Calculations on Cu2IrNi4 (C2/m, #12) with PBEsol+DMFT yield an electronic specific heat coefficient Cel/T of 32.977 mJ/(mol K²).

With r²SCAN, we obtain for CaAu6Zn6 (P6/mmm) an energy above the hull (EAH) of 0.0 meV/atom, an E_coh per atom of 2.78 eV per atom, a D(EF) of 0.30 per eV per atom, a Sommerfeld constant without mass enhancement of 9.4 mJ/(mol K²), a theoretical density of 12.31 g cm⁻³ and a DFT+SOC formation energy of -0.367 eV per atom.

Calculations on WMoRhCo5 (Amm2) with PBEsol+DMFT yield an electronic specific heat coefficient Cel/T of 33.464 mJ/(mol K²).

Calculations on CoGe (P6_3/mmc, #194) (initial space group P63/mmc) with PBEsol+DMFT yield an electronic specific heat coefficient Cel/T of 3.492 mJ/(mol K²).

Calculations on BaTm2NiO5 (Immm) with r2SCAN+U yield a vibrational entropy S_vib at T = 50 K of 18.9 J/(mol K), a vibrational entropy S_vib at T = 100 K of 65.7 J/(mol K), a vibrational entropy S_vib at T = 200 K of 154.8 J/(mol K), a vibrational entropy S_vib at T = 298 K of 224.1 J/(mol K), a vibrational entropy S_vib at T = 600 K of 365.4 J/(mol K) and a vibrational entropy S_vib at T = 1000 K of 476.1 J/(mol K).

Calculations on CuRb2Te2 (C2/m, #12) with r2SCAN+rVV10 yield an energy above the hull (EAH) of 42 meV/atom, an E_coh per atom of 2.94 eV per atom, a D(EF) of 0.30 per eV per atom, a Sommerfeld constant without mass enhancement of 3.50 mJ/(mol K²), a theoretical density of 4.54 g cm⁻³ and a DFT+SOC formation energy of -0.782 eV per atom.

Calculations on MgNiO6Si2 (C2/c, #15) with r2SCAN+U yield a vibrational entropy S_vib at T = 50 K of 3 J/(mol K), a vibrational entropy S_vib at T = 100 K of 21 J/(mol K), a vibrational entropy S_vib at T = 200 K of 79 J/(mol K), a vibrational entropy S_vib at T = 298 K of 135 J/(mol K), a vibrational entropy S_vib at T = 600 K of 270 J/(mol K) and a vibrational entropy S_vib at T = 1000 K of 387 J/(mol K).

With r²SCAN, we obtain for SrPd9Ge2 (I41/amd) an energy above the hull (EAH) of 4 meV/atom, an E_coh per atom of 4.34 eV per atom, a D(EF) of 0.38 per eV per atom, a Sommerfeld constant without mass enhancement of 10.8 mJ/(mol K²) and a theoretical density of 9.85 g cm⁻³.

With PBEsol+DMFT, we obtain for CuO2Sr (P4/mmm, #123) (at the lattice parameters of SrAgO2) an electronic specific heat coefficient Cel/T of 1.964 mJ/(mol K²).

Calculations on Ga2SnY2 (P4/mbm, #127) with r²SCAN yield an energy above the hull (EAH) of 50 meV/atom, an E_coh per atom of 4.19 eV per atom, a D(EF) of 0.32 per eV per atom, a Sommerfeld constant without mass enhancement of 3.80 mJ/(mol K²), a theoretical density of 6.34 g cm⁻³ and a DFT+SOC formation energy of -0.755 eV per atom.

With r²SCAN, we obtain for Cu3Ti2Zr3 (Immm, #71) an energy above the hull (EAH) of 65 meV/atom, an E_coh per atom of 4.83 eV per atom, a D(EF) of 0.87 per eV per atom, a Sommerfeld constant without mass enhancement of 16.32 mJ/(mol K²) and a theoretical density of 6.71 g cm⁻³.

Calculations on Al3BaCu2 (P6/mmm, #191) with r²SCAN yield an energy above the hull (EAH) of 96 meV/atom, an E_coh per atom of 3.67 eV per atom, a D(EF) of 0.33 per eV per atom, a Sommerfeld constant without mass enhancement of 4.62 mJ/(mol K²) and a theoretical density of 4.98 g cm⁻³.

Calculations on Cu3Hf3S8 (R-3m) with r²SCAN yield an energy above the hull (EAH) of 23 meV/atom, an E_coh per atom of 5.12 eV per atom, a D(EF) of 0.26 per eV per atom, a Sommerfeld constant without mass enhancement of 8.5 mJ/(mol K²), a theoretical density of 6.00 g cm⁻³ and a DFT+SOC formation energy of -1.234 eV per atom.

Calculations on Al9Pd3Y (R32, #155) with r²SCAN yield an energy above the hull (EAH) of 0.0 meV/atom, an E_coh per atom of 4.41 eV per atom, a D(EF) of 0.16 per eV per atom, a Sommerfeld constant without mass enhancement of 4.8 mJ/(mol K²) and a theoretical density of 4.75 g cm⁻³.

With r²SCAN, we obtain for AsRhY (P2_1/m, #11) an energy above the hull (EAH) of 47 meV/atom, an E_coh per atom of 5.37 eV per atom, a D(EF) of 0.59 per eV per atom, a Sommerfeld constant without mass enhancement of 4.14 mJ/(mol K²) and a theoretical density of 8.01 g cm⁻³.

Calculations on ZrTi2N3 (Immm) with PET-MAD corrected by r2SCAN, by thermodynamic integration yield a heat of fusion by a potential corrected by DFT of 314.4 kJ/mol, a solid-to-liquid volume change predicted by a DFT-corrected ML potential of 20.6 % and a melting temperature of 3091 K.

Calculations on Sc5As4Se (Immm) with r²SCAN yield an energy above the hull (EAH) of 3 meV/atom, an E_coh per atom of 5.10 eV per atom, a D(EF) of 0.20 per eV per atom, a Sommerfeld constant without mass enhancement of 4.8 mJ/(mol K²) and a theoretical density of 4.89 g cm⁻³.

Calculations on NiPt (R-3m, #166) (biaxially strained by -1% in the (11-20) plane) with PBEsol+DMFT yield an electronic specific heat coefficient Cel/T of 22.22 mJ/(mol K²). Experiment gives unstrained Pt0.5Ni0.5 (alloy, disordered fcc, Fm-3m) a Sommerfeld coefficient of 12.81 mJ/(mol K²) (polycrystal, disordered, low-temperature specific heat).

Calculations on kermesite (OS2Sb2) with r2SCAN+rVV10 yield a constant-volume heat capacity (Cv, 50 K) of 35.0 J/(mol K), a constant-volume heat capacity (Cv, 100 K) of 67.5 J/(mol K), a constant-volume heat capacity (Cv, 200 K) of 98.5 J/(mol K), a constant-volume heat capacity (Cv, 298 K) of 110.5 J/(mol K), a constant-volume heat capacity (Cv, 600 K) of 120.5 J/(mol K) and a constant-volume heat capacity (Cv, 1000 K) of 123.0 J/(mol K).

With a learned potential, harmonic, at constant volume, without any electrons' part, on a structure that the potential relaxed and DFT didn't, we obtain for Ca2LiN2Ni (Pmmm, #47) a harmonic heat capacity at 298 K by a learned potential of 119.4 J/(mol K).

Calculations on Sc2Zn4Al3 (Cmce) with r²SCAN yield an energy above the hull (EAH) of 81 meV/atom, an E_coh per atom of 3.06 eV per atom, a D(EF) of 0.59 per eV per atom, a Sommerfeld constant without mass enhancement of 12.51 mJ/(mol K²) and a theoretical density of 4.74 g cm⁻³.

Calculations on B4La2Mn3Ti (C222, #21) with PBEsol+DMFT yield an electronic specific heat coefficient Cel/T of 38.64 mJ/(mol K²).

Calculations on S8Zr5 (C2/m, #12) with r²SCAN yield an energy above the hull (EAH) of 35 meV/atom, an E_coh per atom of 5.83 eV per atom, a D(EF) of 0.35 per eV per atom, a Sommerfeld constant without mass enhancement of 10.7 mJ/(mol K²) and a theoretical density of 4.20 g cm⁻³.

Calculations on Co2PdSc3 (P4/mmm, #123) with PBEsol+DMFT yield an electronic specific heat coefficient Cel/T of 17.754 mJ/(mol K²).